{"formula": "C12H6O4S2", "sg": "P21/c", "xc": "r2SCAN+rVV10 shifted to the HSE06 gap", "refractive index in the long-wavelength limit": 1.97, "electronic contribution to the dielectric constant": 3.88, "index of refraction at 589 nm": 2.09, "birefringence Δn at long wavelengths": 0.181, "Δn at 589 nm": 0.184, "Abbe coefficient": 8.9}
{"formula": "Zr3PbO8", "sg": "I-42m", "xc": "r2SCAN shifted to the HSE06 gap", "refractive index in the long-wavelength limit": 2.24, "electronic contribution to the dielectric constant": 5.02, "index of refraction at 589 nm": 2.32, "birefringence Δn at long wavelengths": 0.122, "Δn at 589 nm": 0.133, "Abbe coefficient": 22}
{"formula": "RbSb2O4(PO4)", "sg": "C2/c", "xc": "r2SCAN shifted to the HSE06 gap", "refractive index in the long-wavelength limit": 1.73, "electronic contribution to the dielectric constant": 2.98, "index of refraction at 589 nm": 1.75, "birefringence Δn at long wavelengths": 0.016, "Δn at 589 nm": 0.018, "Abbe coefficient": 48}
{"formula": "C5H4O2", "sg": "Pna21", "xc": "r2SCAN+rVV10 shifted to the HSE06 gap", "refractive index in the long-wavelength limit": 1.77, "electronic contribution to the dielectric constant": 3.14, "index of refraction at 589 nm": 1.83, "birefringence Δn at long wavelengths": 0.224, "Δn at 589 nm": 0.244, "Abbe coefficient": 17}
{"formula": "CsTm(SeO3)Cl2", "sg": "P21/c", "xc": "r2SCAN shifted to the HSE06 gap", "refractive index in the long-wavelength limit": 1.67, "electronic contribution to the dielectric constant": 2.80, "index of refraction at 589 nm": 1.69, "birefringence Δn at long wavelengths": 0.053, "Δn at 589 nm": 0.057, "Abbe coefficient": 45}
{"formula": "AlCu2YSr2O7", "sg": "Ima2", "xc": "r2SCAN shifted to the HSE06 gap", "refractive index in the long-wavelength limit": 2.08, "electronic contribution to the dielectric constant": 4.32, "index of refraction at 589 nm": 2.20, "birefringence Δn at long wavelengths": 0.357, "Δn at 589 nm": 0.487, "Abbe coefficient": 9.8}
{"formula": "C24H34N2O12", "sg": "P-1", "xc": "r2SCAN+rVV10 shifted to the HSE06 gap", "refractive index in the long-wavelength limit": 1.67, "electronic contribution to the dielectric constant": 2.78, "index of refraction at 589 nm": 1.70, "birefringence Δn at long wavelengths": 0.203, "Δn at 589 nm": 0.221, "Abbe coefficient": 25}
{"formula": "MoV2RbO8", "sg": "P-1", "xc": "r2SCAN+U shifted to the HSE06 gap", "refractive index in the long-wavelength limit": 2.17, "electronic contribution to the dielectric constant": 4.71, "index of refraction at 589 nm": 2.20, "birefringence Δn at long wavelengths": 0.165, "Δn at 589 nm": 0.380, "direct absorption edge (α = 1 μm⁻¹) [eV]": 1.43}
{"formula": "BiGd3O4Br4", "sg": "Amm2", "xc": "r2SCAN+rVV10 shifted to the HSE06 gap", "refractive index in the long-wavelength limit": 2.11, "electronic contribution to the dielectric constant": 4.44, "index of refraction at 589 nm": 2.16, "birefringence Δn at long wavelengths": 0.101, "Δn at 589 nm": 0.109, "Abbe coefficient": 30}
{"formula": "YFeAs2O8", "sg": "I-4m2", "xc": "r2SCAN+U shifted to the HSE06 gap", "refractive index in the long-wavelength limit": 1.95, "electronic contribution to the dielectric constant": 3.80, "index of refraction at 589 nm": 2.01, "birefringence Δn at long wavelengths": 0.141, "Δn at 589 nm": 0.157, "Abbe coefficient": 18}
{"formula": "Fe2KS3", "sg": "Cmcm", "xc": "r2SCAN shifted to the HSE06 gap", "refractive index in the long-wavelength limit": 2.44, "electronic contribution to the dielectric constant": 5.95, "index of refraction at 589 nm": 2.79, "birefringence Δn at long wavelengths": 0.431, "Δn at 589 nm": 0.617, "direct absorption edge (α = 1 μm⁻¹) [eV]": 2.49}
{"formula": "Ni4TiHf2Sb4", "sg": "I-42m", "xc": "r2SCAN shifted to the HSE06 gap", "refractive index in the long-wavelength limit": 4.22, "electronic contribution to the dielectric constant": 17.8, "index of refraction at 589 nm": 4.88, "birefringence Δn at long wavelengths": 0.068, "Δn at 589 nm": 0.297, "direct absorption edge (α = 1 μm⁻¹) [eV]": 1.32}
{"formula": "Y3OsO7", "sg": "C2221", "xc": "r2SCAN shifted to the HSE06 gap", "refractive index in the long-wavelength limit": 2.16, "electronic contribution to the dielectric constant": 4.66, "index of refraction at 589 nm": 2.27, "birefringence Δn at long wavelengths": 0.017, "Δn at 589 nm": 0.050, "direct absorption edge (α = 1 μm⁻¹) [eV]": 2.60}
{"formula": "thallium acetylacetonate", "sg": "Iba2", "xc": "r2SCAN+rVV10 shifted to the HSE06 gap", "refractive index in the long-wavelength limit": 1.85, "electronic contribution to the dielectric constant": 3.41, "index of refraction at 589 nm": 1.90, "birefringence Δn at long wavelengths": 0.054, "Δn at 589 nm": 0.091, "Abbe coefficient": 19}
{"formula": "BeTl2GeTe4", "sg": "I-42m", "xc": "r2SCAN shifted to the HSE06 gap + spin-orbit coupling", "refractive index in the long-wavelength limit": 3.62, "electronic contribution to the dielectric constant": 13.1, "index of refraction at 589 nm": 3.91, "birefringence Δn at long wavelengths": 0.196, "Δn at 589 nm": 0.832, "direct absorption edge (α = 1 μm⁻¹) [eV]": 1.00}
{"formula": "Ga2RaTe4", "sg": "I422", "xc": "r2SCAN+rVV10 shifted to the HSE06 gap", "refractive index in the long-wavelength limit": 2.69, "electronic contribution to the dielectric constant": 7.25, "index of refraction at 589 nm": 3.07, "birefringence Δn at long wavelengths": 0.253, "Δn at 589 nm": 0.333, "direct absorption edge (α = 1 μm⁻¹) [eV]": 2.36}